Compound, Symmetry, System, Theory, Result
ZrNi4Sb, F-43m, -, PBEsol+DMFT, Sommerfeld coefficient γ 43.164 mJ/(mol K²)
InB4O7, "Pmn21, orthorhombic", -, r2SCAN, "C_V,m at 50 K 17 J/(mol K); C_V,m at 100 K 44 J/(mol K); C_V,m at 200 K 102 J/(mol K); C_V,m at 298 K 154 J/(mol K); C_V,m at 600 K 240 J/(mol K); C_V,m at 1000 K 275 J/(mol K)"
Nb3CoAl3Ga2, "P-62m, hexagonal", -, PBEsol+DMFT, Sommerfeld coefficient γ 33.903 mJ/(mol K²)
HfZrNi2Si4, "P4mm, tetragonal", -, PBEsol+DMFT, Sommerfeld coefficient γ 10.696 mJ/(mol K²)
V3WFe2, P4/mmm, -, r2SCAN, energy above the hull (EAH) 62 meV atom⁻¹; cohesive energy per atom 5.26 eV per atom; density of states at the Fermi level 0.71 per eV per atom; bare Sommerfeld coefficient 10.08 mJ/(mol K²); density 9.30 g/cm³; ΔH_f (incl. SOC) -0.038 eV per atom
FeNi4Ga, "C2/m, monoclinic", -, r2SCAN, energy above the hull (EAH) 81 meV atom⁻¹; cohesive energy per atom 4.50 eV per atom; density of states at the Fermi level 0.67 per eV per atom; bare Sommerfeld coefficient 9.42 mJ/(mol K²); density 8.91 g/cm³
Yb8Cl17, "C2/c, monoclinic", -, r2SCAN, energy above the hull (EAH) 0.0 meV atom⁻¹; cohesive energy per atom 4.18 eV per atom; density of states at the Fermi level 0.92 per eV per atom; bare Sommerfeld coefficient 54.2 mJ/(mol K²); density 5.39 g/cm³; ΔH_f (incl. SOC) -2.630 eV per atom
Ca3MgPd4, "P4/mmm, tetragonal", -, r2SCAN, energy above the hull (EAH) 40 meV atom⁻¹; cohesive energy per atom 3.69 eV per atom; density of states at the Fermi level 0.39 per eV per atom; bare Sommerfeld coefficient 7.28 mJ/(mol K²); density 5.91 g/cm³
TiNiCuAl, F-43m, "(110) surface, 6.2 Å film", PBEsol+DMFT, Sommerfeld coefficient γ 8.220 mJ/(mol K²)
Cs2Mn(SO4)2·6H2O, P21/c, -, r2SCAN+U, "C_V,m at 50 K 124 J/(mol K); C_V,m at 100 K 220 J/(mol K); C_V,m at 200 K 335 J/(mol K); C_V,m at 298 K 418 J/(mol K); C_V,m at 600 K 561 J/(mol K); C_V,m at 1000 K 642 J/(mol K)"
Sc2AuSi2, "C2/m, monoclinic", -, r2SCAN, energy above the hull (EAH) 37 meV atom⁻¹; cohesive energy per atom 4.96 eV per atom; density of states at the Fermi level 0.52 per eV per atom; bare Sommerfeld coefficient 6.15 mJ/(mol K²); density 6.41 g/cm³; ΔH_f (incl. SOC) -0.812 eV per atom
YPt4In, "F-43m, cubic", -, r2SCAN, energy above the hull (EAH) 42 meV atom⁻¹; cohesive energy per atom 5.74 eV per atom; density of states at the Fermi level 0.59 per eV per atom; bare Sommerfeld coefficient 8.28 mJ/(mol K²); density 14.96 g/cm³; ΔH_f (incl. SOC) -0.845 eV per atom